Simulation summary

Ba2AgPtO6 (space group I4/m)
functional: r2SCAN
magnetisation: 0.24 T
spin polarisation at Fermi level: -76 %

CeCuLiTe4 (space group No. 129)
functional: r2SCAN+rVV10
remark: the magnetic order is undecided
largest atomic moment: 0.98 μB
magnetisation: 0.00 T
size of the spin polarisation at Fermi level: 0.00 %
lead of parallel spins over the best other order: -1 meV per magnetic atom

ordered Sn0.125Ge0.75Si0.125 (space group No. 121)
functional: HSEsol
volume: 23.2 Å³/atom

C10H8Br2Fe (space group P21), at 3 GPa
functional: HSE06+D3(BJ)
calculated smallest direct gap: 4.947 eV

iron antimonate (space group No. 119)
functional: HSE06
sizes of the largest moments within atomic spheres (Fe): 4.02 μB

Fdd2 gold(III) oxide (010) with a P6_3/mmc Ti2InN(0001) overlayer
functional: r2SCAN+rVV10
shortest distance across: 1.90 Å
interface dipole: -1.27 eV

AcCsSe2 (space group No. 166)
functional: r2SCAN+rVV10
distance to the next valence band: 0.00 eV

C2H12Cl2N8O10Sr (space group No. 2)
functional: r2SCAN+rVV10
elastic constant (C11): 40.5 GPa
elastic constant (C12): 16.5 GPa
elastic constant (C13): 17.6 GPa
elastic constant (C22): 30.7 GPa
elastic constant (C23): 15.2 GPa
elastic constant (C33): 39.5 GPa